According to PBEsol+DMFT, VFeCoGa (F-43m) has a Sommerfeld coefficient of 26.804 mJ/(mol K²).
According to PBEsol+DMFT, the (11-20) FeCu2Al4 surface (R-3m, rhombohedral) (10.2 Å thick film) has a Sommerfeld coefficient of 12.817 mJ/(mol K²).